{"formula": "PuIn2CsBr6", "sg": "P1, No. 1", "xc": "r²SCAN+rVV10", "first-neighbor distance r(Pu–Br) [Å]": 2.86, "first-neighbor distance r(In–Br) [Å]": 3.00, "first-neighbor distance r(Cs–Br) [Å]": 3.46}
{"formula": "TeSe", "sg": "P1, No. 1", "case": "holes in the valence band", "xc": "r²SCAN+SOC", "remark": "The undoped crystal's own electrons and holes change the coefficient by 10 μV/K or more up to 10¹⁸ per cm³ at 600 K and up to 10¹⁹ at 900 K, and the second set's often at heavier doping and lower temperature too. Those values hang on the gap, and on giving electrons and holes the same relaxation time. r2SCAN usually makes a gap too narrow. HSE06 gives these bands a gap of 0.86 eV", "S (300 K, doping 1e+18 cm⁻³) [uV/K]": 449, "S (300 K, doping 1e+19 cm⁻³) [uV/K]": 265, "S (300 K, doping 1e+20 cm⁻³) [uV/K]": 137, "S (300 K, doping 1e+21 cm⁻³) [uV/K]": 51}